We ran MACE-MPA-0 (machine-learned potential) on hexagonal TaW<sub>4</sub>MoN<sub>6</sub> (P-6m2) and found that its unit-cell volume (12 atoms) is 120.7 Å³ and its volume per atom is 10.06 Å³. When cubic Mg<sub>4</sub>AgPd<sub>3</sub>Sb<sub>4</sub> (P-43m) is calculated with PET-OMAD-S (machine-learned potential), the unit-cell volume (Z = 1) is 251.7 Å³. When monoclinic lanthanum yttriate (LaYO<sub>3</sub>) (C2/m) is calculated with PBEsol, the unit-cell volume is 290.4 Å³ and the number of formula units Z is 4. When SrNiGe (Pnma) is calculated with PBE, the unit-cell volume is 274.2 Å³ and the number of formula units Z is 4. When trigonal ordered Ga<sub>0.875</sub>Al<sub>0.125</sub>S (P3m1) is calculated with vdW-DF2, the unit-cell volume is 385.1 Å³, the number of atoms in the cell is 16 and the volume per atom is 24.07 Å³. When Fe5Co3 (Pmmm) is calculated with r2SCAN, the unit-cell volume (8 atoms) is 91.36 Å³. We ran PBEsol on PbAl2O4 (P21/m) and found that its unit-cell volume (14 atoms) is 161.0 Å³. We ran PBEsol on beta-SrBr2 (Fm-3m) and found that its unit-cell volume (12 atoms) is 389.5 Å³ and its volume per atom is 32.46 Å³. We ran PBEsol on hexagonal Mg<sub>2</sub>Pd<sub>3</sub>Sn<sub>3</sub> (P6<sub>3</sub>/mcm) and found that its unit-cell volume is 307.5 Å³ and its number of atoms in the cell is 16. When tetragonal Pd<sub>5</sub>Cd (P4/mmm) is calculated with r2SCAN, the unit-cell volume is 93.84 Å³ and the number of atoms in the cell is 6. We ran r2SCAN on orthorhombic Na<sub>2</sub>CdSe<sub>2</sub> (Pbcn) and found that its unit-cell volume (Z = 4) is 538.6 Å³ and its volume per atom is 26.93 Å³. We ran r2SCAN on Sr5Ge4 (C2/m) and found that its unit-cell volume (18 atoms) is 547.6 Å³.